Calculated properties

Task: estimate the DFT (r2SCAN) result for W2ZnMo3V6 [#71].
Answer: lowest optical phonon at the zone centre (negative if imaginary) 125.0 cm⁻¹

Q: What does DFT (PBEsol) give for Cs2RbMg3H9 [R-3m] (-1% uniaxial strain along [11-20])?
A: The lowest optical phonon at the zone centre (negative if imaginary) is 56.79 cm⁻¹.

Task: estimate the MACE-MPA-0+D3(BJ) (machine-learned potential) result for hexagonal-diamond Ge [P63/mmc] (+4.5% shear strain between [0001] and [11-20]).
Answer: lowest optical phonon at the zone centre (negative if imaginary) 73.10 cm⁻¹

Task: estimate the rev-vdW-DF2 result for PtSe2Br6 [P-1].
Answer: lowest optical phonon at the zone centre (negative if imaginary) 34.51 cm⁻¹